{"formula": "Cs2KMn3F12", "sg": "C2/c", "xc": "r²SCAN+U", "effective mass of electrons [m_0]": 16.00}
{"formula": "C4H10F4GeS2", "sg": "P21/c", "case": "at 4.5 GPa", "xc": "r²SCAN+rVV10", "effective mass of electrons [m_0]": 1.69}
{"formula": "Ca10V6O25", "sg": "P-3", "xc": "r²SCAN", "effective mass of electrons [m_0]": 8.00}
{"formula": "Sr4GeTeSe4", "sg": "I4/m", "xc": "N12", "remark": "doubtful", "effective mass of electrons [m_0]": 0.16}
{"formula": "Rb2Na2BaSb2", "sg": "R-3m", "xc": "r²SCAN+rVV10", "effective mass of electrons [m_0]": 0.18}
{"formula": "NaSr2CmTi4O12", "sg": "P-42m", "xc": "r²SCAN", "effective mass of electrons [m_0]": 0.84}
{"formula": "CaSiBr6", "sg": "R-3", "xc": "HSE06", "remark": "doubtful", "effective mass of electrons [m_0]": 0.62}
{"formula": "C40H28N2NiO6", "sg": "P-1", "xc": "r²SCAN+rVV10", "effective mass of electrons [m_0]": 2.40}